Calculated properties

Calculations on CuRu$_{4}$Ni$_{3}$ intermetallic (space group P2/m, no. 10) with LDA yield a volume of the conventional unit cell (Z = 1) of 95.20 Å³.
Calculations on Ta$_{4}$Mn$_{3}$ intermetallic (space group I4/mmm, no. 139) with GGA-PBEsol yield a unit cell volume of 202.1 Å³, a number of atoms in the cell of 14 and a volume per atom of 14.43 Å³.
With MACE-MPA-0 (machine-learned potential), we obtain for yttrium indium gallium oxide (Y$_{4}$In$_{3}$GaO$_{12}$) (space group P$\bar{1}$, no. 2) a unit-cell volume of 258.4 Å³ and a number of formula units Z of 1.
Calculations on hafnium zirconium chromium nitride (Hf$_{2}$ZrCr$_{2}$N$_{5}$) (space group R3m, no. 160) with GGA-PBEsol yield a unit cell volume (hexagonal axes) of 309.2 Å³ and a number of atoms in the cell of 30.